DFT results

Sc2FeGeSi (C2/m, #12) was studied in r²SCAN, where its E_hull equals 12 meV atom⁻¹, its cohesive energy per atom equals 4.99 eV atom⁻¹, its electronic density of states at the Fermi level N(E_F) equals 0.43 per eV per atom, its unenhanced Sommerfeld coefficient γ equals 5.05 mJ/(mol K²) and its calculated density equals 4.86 g cm⁻³.

BaCeN2 (P63/mmc) was studied in r²SCAN, where its isochoric molar heat capacity at 50 K equals 25.6 J/(mol K), its isochoric molar heat capacity at 100 K equals 55.6 J/(mol K), its isochoric molar heat capacity at 200 K equals 81.6 J/(mol K), its isochoric molar heat capacity at 298 K equals 90.4 J/(mol K), its isochoric molar heat capacity at 600 K equals 97.2 J/(mol K) and its isochoric molar heat capacity at 1000 K equals 98.8 J/(mol K).

TiCoPdGa (F-43m) was studied in r²SCAN, where its E_hull equals 37 meV atom⁻¹, its cohesive energy per atom equals 4.65 eV atom⁻¹, its electronic density of states at the Fermi level N(E_F) equals 0.38 per eV per atom, its unenhanced Sommerfeld coefficient γ equals 3.56 mJ/(mol K²) and its calculated density equals 8.48 g cm⁻³.

Within r2SCAN+rVV10, ZnInAlTe4 (I-4) is found to have a vibrational contribution to the entropy at 50 K of 53.2 J/(mol K), a vibrational contribution to the entropy at 100 K of 123.9 J/(mol K), a vibrational contribution to the entropy at 200 K of 224.0 J/(mol K), a vibrational contribution to the entropy at 298 K of 289.1 J/(mol K), a vibrational contribution to the entropy at 600 K of 408.1 J/(mol K) and a vibrational contribution to the entropy at 1000 K of 496.3 J/(mol K).